When Co0.7W0.14B0.16 metallic glass is calculated with r2SCAN (remark: a learned potential made the glass), the harmonic heat capacity (500 K) is 0.345 J/(g K) and the harmonic heat capacity (600 K) is 0.350 J/(g K).
When amorphous Al55Ba35B10 oxide is calculated with r2SCAN+rVV10 (remark: a learned potential made the glass), the harmonic heat capacity (100 K) is 0.214 J/(g K), the harmonic heat capacity (150 K) is 0.303 J/(g K), the harmonic heat capacity (200 K) is 0.375 J/(g K), the harmonic heat capacity (250 K) is 0.432 J/(g K), the harmonic heat capacity (300 K) is 0.477 J/(g K) and the harmonic heat capacity (400 K) is 0.541 J/(g K).
We ran r2SCAN+rVV10 on a-Si0.54Mg0.4B0.06O1.57 (remark: a learned potential made the glass) and found that its harmonic heat capacity (100 K) is 0.282 J/(g K), its harmonic heat capacity (150 K) is 0.453 J/(g K), its harmonic heat capacity (200 K) is 0.595 J/(g K), its harmonic heat capacity (250 K) is 0.708 J/(g K), its harmonic heat capacity (300 K) is 0.801 J/(g K) and its harmonic heat capacity (400 K) is 0.935 J/(g K).
When a-Ta0.5Si0.43Ti0.07O2.25 is calculated with r2SCAN+rVV10 (remark: a learned potential made the glass), the harmonic heat capacity (500 K) is 0.478 J/(g K) and the harmonic heat capacity (600 K) is 0.501 J/(g K).
When amorphous In66Al34 oxide is calculated with r2SCAN+rVV10 (remark: a learned potential made the glass), the harmonic heat capacity (100 K) is 0.175 J/(g K), the harmonic heat capacity (150 K) is 0.263 J/(g K), the harmonic heat capacity (200 K) is 0.333 J/(g K), the harmonic heat capacity (250 K) is 0.386 J/(g K), the harmonic heat capacity (300 K) is 0.426 J/(g K) and the harmonic heat capacity (400 K) is 0.478 J/(g K).
We ran r2SCAN on Fe0.75Co0.07B0.18 metallic glass (remark: a learned potential made the glass) and found that its harmonic heat capacity (500 K) is 0.490 J/(g K) and its harmonic heat capacity (600 K) is 0.498 J/(g K).
When a-Hf0.44Zr0.4Y0.16O1.92 is calculated with r2SCAN+rVV10 (remark: a learned potential made the glass), the harmonic heat capacity (100 K) is 0.141 J/(g K), the harmonic heat capacity (150 K) is 0.216 J/(g K), the harmonic heat capacity (200 K) is 0.275 J/(g K), the harmonic heat capacity (250 K) is 0.318 J/(g K), the harmonic heat capacity (300 K) is 0.349 J/(g K) and the harmonic heat capacity (400 K) is 0.388 J/(g K).
When a-Sn0.68Zn0.23Hf0.09O1.77 is calculated with r2SCAN+rVV10 (remark: a learned potential made the glass), the harmonic heat capacity (500 K) is 0.442 J/(g K) and the harmonic heat capacity (600 K) is 0.456 J/(g K).
We ran r2SCAN+rVV10 on a-In0.4Sn0.34Si0.26O1.8 (remark: a learned potential made the glass) and found that its harmonic heat capacity (500 K) is 0.495 J/(g K) and its harmonic heat capacity (600 K) is 0.515 J/(g K).
When amorphous Sn80Si12Zn8 oxide is calculated with r2SCAN+rVV10 (remark: a learned potential made the glass), the harmonic heat capacity (500 K) is 0.476 J/(g K) and the harmonic heat capacity (600 K) is 0.494 J/(g K).
When a-Al0.44B0.31Ca0.17Si0.08O1.455 is calculated with r2SCAN+rVV10 (remark: a learned potential made the glass), the harmonic heat capacity (500 K) is 1.02 J/(g K) and the harmonic heat capacity (600 K) is 1.09 J/(g K).
When amorphous Fe55B32W13 is calculated with r2SCAN (remark: a learned potential made the glass), the harmonic heat capacity (500 K) is 0.397 J/(g K) and the harmonic heat capacity (600 K) is 0.406 J/(g K).
We ran r2SCAN+rVV10 on a-SiBOxNy (Si:B = 78:22, O:N = 64:36) (remark: a learned potential made the glass) and found that its harmonic heat capacity (100 K) is 0.227 J/(g K), its harmonic heat capacity (150 K) is 0.382 J/(g K), its harmonic heat capacity (200 K) is 0.519 J/(g K), its harmonic heat capacity (250 K) is 0.638 J/(g K), its harmonic heat capacity (300 K) is 0.741 J/(g K) and its harmonic heat capacity (400 K) is 0.899 J/(g K).
We ran r2SCAN+rVV10 on amorphous Sb20Ge16Se64 (remark: a learned potential made the glass) and found that its harmonic heat capacity (500 K) is 0.283 J/(g K) and its harmonic heat capacity (600 K) is 0.285 J/(g K).
When a-In0.47Hf0.27Sn0.19W0.07O1.835 is calculated with r2SCAN+rVV10 (remark: a learned potential made the glass), the harmonic heat capacity (500 K) is 0.381 J/(g K) and the harmonic heat capacity (600 K) is 0.393 J/(g K).
When a-Hf0.4Ta0.35Si0.25O2.175 is calculated with r2SCAN+rVV10 (remark: a learned potential made the glass), the harmonic heat capacity (100 K) is 0.132 J/(g K), the harmonic heat capacity (150 K) is 0.196 J/(g K), the harmonic heat capacity (200 K) is 0.247 J/(g K), the harmonic heat capacity (250 K) is 0.287 J/(g K), the harmonic heat capacity (300 K) is 0.317 J/(g K) and the harmonic heat capacity (400 K) is 0.360 J/(g K).
When a-Ta0.51Si0.34Hf0.15O2.255 is calculated with r2SCAN+rVV10 (remark: a learned potential made the glass), the harmonic heat capacity (500 K) is 0.418 J/(g K) and the harmonic heat capacity (600 K) is 0.437 J/(g K).
We ran r2SCAN+rVV10 on a-N0.535Si0.465 (2.68 g/cm3) (remark: a learned potential made the glass) and found that its harmonic heat capacity (100 K) is 0.171 J/(g K), its harmonic heat capacity (150 K) is 0.329 J/(g K), its harmonic heat capacity (200 K) is 0.477 J/(g K), its harmonic heat capacity (250 K) is 0.605 J/(g K), its harmonic heat capacity (300 K) is 0.711 J/(g K) and its harmonic heat capacity (400 K) is 0.865 J/(g K).
We ran r2SCAN+rVV10 on amorphous As44Ge20Se36 (remark: a learned potential made the glass) and found that its harmonic heat capacity (500 K) is 0.322 J/(g K) and its harmonic heat capacity (600 K) is 0.324 J/(g K).
When a-Ge0.5Te0.3In0.2 is calculated with r2SCAN+rVV10 (remark: a learned potential made the glass), the harmonic heat capacity (500 K) is 0.252 J/(g K) and the harmonic heat capacity (600 K) is 0.253 J/(g K).
When a-Ge0.12Se0.88 is calculated with r2SCAN+rVV10 (remark: a learned potential made the glass), the harmonic heat capacity (100 K) is 0.224 J/(g K), the harmonic heat capacity (150 K) is 0.265 J/(g K), the harmonic heat capacity (200 K) is 0.285 J/(g K), the harmonic heat capacity (250 K) is 0.296 J/(g K), the harmonic heat capacity (300 K) is 0.303 J/(g K) and the harmonic heat capacity (400 K) is 0.310 J/(g K).
When Fe0.51Co0.36Nb0.13 metallic glass is calculated with r2SCAN (remark: a learned potential made the glass; some cells are partly ordered), the harmonic heat capacity (500 K) is 0.392 J/(g K) and the harmonic heat capacity (600 K) is 0.395 J/(g K).
When amorphous Ge15Te50S35 is calculated with r2SCAN+rVV10 (remark: a learned potential made the glass; the alloy has partly unmixed), the harmonic heat capacity (100 K) is 0.197 J/(g K), the harmonic heat capacity (150 K) is 0.232 J/(g K), the harmonic heat capacity (200 K) is 0.252 J/(g K), the harmonic heat capacity (250 K) is 0.264 J/(g K), the harmonic heat capacity (300 K) is 0.271 J/(g K) and the harmonic heat capacity (400 K) is 0.279 J/(g K).
We ran r2SCAN on Co0.55Fe0.35B0.1 metallic glass (remark: a learned potential made the glass) and found that its harmonic heat capacity (500 K) is 0.450 J/(g K) and its harmonic heat capacity (600 K) is 0.456 J/(g K).